Computed values

According to r2SCAN+rVV10 shifted to the HSE06 gap, RbNa2ScCl6 (C2) has a threshold energy for direct absorption of 1 per micrometer of 5.90 eV, a calculated absorption onset energy minus bandgap of 0.06 eV, a threshold energy for direct absorption of 10 per micrometer of 5.96 eV, an α_dir(589 nm) of 0.00 per μm and an ideal solar conversion efficiency of a 0.5 micron thick PV cell without phonon-assisted absorption of 0.0 %.

According to r2SCAN+rVV10 shifted to the HSE06 gap, TiSn6F16 (C2/c) has a threshold energy for direct absorption of 1 per micrometer of 3.57 eV, a calculated absorption onset energy minus bandgap of 0.03 eV, a threshold energy for direct absorption of 10 per micrometer of 5.52 eV, an α_dir(589 nm) of 0.00 per μm and an ideal solar conversion efficiency of a 0.5 micron thick PV cell without phonon-assisted absorption of 1.0 %.

At the r2SCAN+rVV10 shifted to the HSE06 gap level, CaMgSe2 (Cmcm) shows a threshold energy for direct absorption of 1 per micrometer of 3.35 eV, a calculated absorption onset energy minus bandgap of 0.16 eV, a threshold energy for direct absorption of 10 per micrometer of 4.13 eV, an α_dir(589 nm) of 0.00 per μm and an ideal solar conversion efficiency of a 0.5 micron thick PV cell without phonon-assisted absorption of 2.1 %.

According to r2SCAN+U shifted to the HSE06 gap, CoAlF6 (P-1) has a threshold energy for direct absorption of 1 per micrometer of 4.00 eV, a calculated absorption onset energy minus bandgap of 0.04 eV, a threshold energy for direct absorption of 10 per micrometer of 4.64 eV, an α_dir(589 nm) of 0.00 per μm and an ideal solar conversion efficiency of a 0.5 micron thick PV cell without phonon-assisted absorption of 0.0 %.

At the r2SCAN shifted to the HSE06 gap level, YbCmV2O8 (I-4m2) shows a threshold energy for direct absorption of 1 per micrometer of 3.98 eV, a calculated absorption onset energy minus bandgap of 0.00 eV, a threshold energy for direct absorption of 10 per micrometer of 4.00 eV, an α_dir(589 nm) of 0.00 per μm and an ideal solar conversion efficiency of a 0.5 micron thick PV cell without phonon-assisted absorption of 0.0 %.

According to r2SCAN shifted to the HSE06 gap, Ca2SeS (P4/nmm) has a threshold energy for direct absorption of 1 per micrometer of 3.88 eV, a calculated absorption onset energy minus bandgap of 0.77 eV, a threshold energy for direct absorption of 10 per micrometer of 4.16 eV, an α_dir(589 nm) of 0.00 per μm and an ideal solar conversion efficiency of a 0.5 micron thick PV cell without phonon-assisted absorption of 0.5 %.

According to r2SCAN+U+rVV10 shifted to the HSE06 gap, NaMnPuCl6 (P-31c) has a threshold energy for direct absorption of 1 per micrometer of 5.18 eV, a calculated absorption onset energy minus bandgap of 1.58 eV, a threshold energy for direct absorption of 10 per micrometer of 6.11 eV, an α_dir(589 nm) of 0.00 per μm and an ideal solar conversion efficiency of a 0.5 micron thick PV cell without phonon-assisted absorption of 0.1 %.

According to r2SCAN shifted to the HSE06 gap, Ca2LaCu2GaO7 (Ima2) has a threshold energy for direct absorption of 1 per micrometer of 3.02 eV, a calculated absorption onset energy minus bandgap of 0.30 eV, a threshold energy for direct absorption of 10 per micrometer of 3.35 eV, an α_dir(589 nm) of 0.00 per μm and an ideal solar conversion efficiency of a 0.5 micron thick PV cell without phonon-assisted absorption of 3.8 %.